Simulation summary

tetragonal GaMgSn [I4mm] | r²SCAN | mean atoms-in-molecules (AIM) basin volume for Mg 7.9 Å³ | mean atoms-in-molecules (AIM) basin volume for Ga 26.4 Å³ | mean atoms-in-molecules (AIM) basin volume for Sn 30.9 Å³
tetragonal Au₉PdPt₂ [P4/mmm] | r²SCAN | mean atoms-in-molecules (AIM) basin volume for Pd 15.3 Å³ | mean atoms-in-molecules (AIM) basin volume for Pt 17.3 Å³ | mean atoms-in-molecules (AIM) basin volume for Au 17.0 Å³
monoclinic AcNa₂PaSe₄ [P2/m] | r²SCAN+rVV10 | mean atoms-in-molecules (AIM) basin volume for Na 9.8 Å³ | mean atoms-in-molecules (AIM) basin volume for Ac 25.4 Å³ | mean atoms-in-molecules (AIM) basin volume for Pa 23.4 Å³ | mean atoms-in-molecules (AIM) basin volume for Se 38.9 Å³
tetragonal AlBiHf₂Ni₂ [I-42d] | r²SCAN | mean atoms-in-molecules (AIM) basin volume for Hf 15.4 Å³ | mean atoms-in-molecules (AIM) basin volume for Ni 21.2 Å³ | mean atoms-in-molecules (AIM) basin volume for Al 10.9 Å³ | mean atoms-in-molecules (AIM) basin volume for Bi 26.8 Å³
monoclinic B₂BaO₁₀U₂ [C2/m] | r²SCAN | mean atoms-in-molecules (AIM) basin volume for Ba 25.9 Å³ | mean atoms-in-molecules (AIM) basin volume for U 14.5 Å³ | mean atoms-in-molecules (AIM) basin volume for B 1.7 Å³ | mean atoms-in-molecules (AIM) basin volume for O 17.5 Å³
SrTiIr2Al [I-4m2] | r²SCAN | mean atoms-in-molecules (AIM) basin volume for Sr 17.3 Å³ | mean atoms-in-molecules (AIM) basin volume for Ti 10.9 Å³ | mean atoms-in-molecules (AIM) basin volume for Ir 30.9 Å³ | mean atoms-in-molecules (AIM) basin volume for Al 7.2 Å³
monoclinic P₄S₃Sc₈ [C2/m] | r²SCAN | mean atoms-in-molecules (AIM) basin volume for Sc 12.7 Å³ | mean atoms-in-molecules (AIM) basin volume for P 27.4 Å³ | mean atoms-in-molecules (AIM) basin volume for S 25.5 Å³
monoclinic As₆Sc₂Sr₃Zr [C2/m] | r²SCAN+rVV10 | mean atoms-in-molecules (AIM) basin volume for Sr 19.1 Å³ | mean atoms-in-molecules (AIM) basin volume for Sc 11.5 Å³ | mean atoms-in-molecules (AIM) basin volume for Zr 14.7 Å³ | mean atoms-in-molecules (AIM) basin volume for As 34.1 Å³
tau-Al₃B₆Ni₂₀ | r²SCAN | mean atoms-in-molecules (AIM) basin volume for Ni 11.0 Å³ | mean atoms-in-molecules (AIM) basin volume for Al 5.6 Å³ | mean atoms-in-molecules (AIM) basin volume for B 7.1 Å³
Hf2Pt3 [I4/mmm] | r²SCAN | mean atoms-in-molecules (AIM) basin volume for Hf 12.3 Å³ | mean atoms-in-molecules (AIM) basin volume for Pt 21.2 Å³
RbNb2PS10 [Pc] | r²SCAN | mean atoms-in-molecules (AIM) basin volume for Rb 31.3 Å³ | mean atoms-in-molecules (AIM) basin volume for Nb 12.2 Å³ | mean atoms-in-molecules (AIM) basin volume for P 9.8 Å³ | mean atoms-in-molecules (AIM) basin volume for S 28.3 Å³
La3Cu2Ga4 [C2/m] | r²SCAN | mean atoms-in-molecules (AIM) basin volume for La 23.6 Å³ | mean atoms-in-molecules (AIM) basin volume for Cu 19.2 Å³ | mean atoms-in-molecules (AIM) basin volume for Ga 23.7 Å³
tetragonal AcO₄SrV [I4mm] | r²SCAN+U | mean atoms-in-molecules (AIM) basin volume for Sr 16.3 Å³ | mean atoms-in-molecules (AIM) basin volume for Ac 20.8 Å³ | mean atoms-in-molecules (AIM) basin volume for V 7.7 Å³ | mean atoms-in-molecules (AIM) basin volume for O 13.5 Å³
orthorhombic CsCuK₂S₂ [Pnnm] | r²SCAN+rVV10 | mean atoms-in-molecules (AIM) basin volume for Cs 36.8 Å³ | mean atoms-in-molecules (AIM) basin volume for K 21.9 Å³ | mean atoms-in-molecules (AIM) basin volume for Cu 26.4 Å³ | mean atoms-in-molecules (AIM) basin volume for S 37.2 Å³
monoclinic Pt₃Si [P2₁/m] | r²SCAN | mean atoms-in-molecules (AIM) basin volume for Pt 17.4 Å³ | mean atoms-in-molecules (AIM) basin volume for Si 7.7 Å³
orthorhombic Al₆CuPd₅ [Cmmm] | r²SCAN | mean atoms-in-molecules (AIM) basin volume for Pd 22.1 Å³ | mean atoms-in-molecules (AIM) basin volume for Cu 16.5 Å³ | mean atoms-in-molecules (AIM) basin volume for Al 6.8 Å³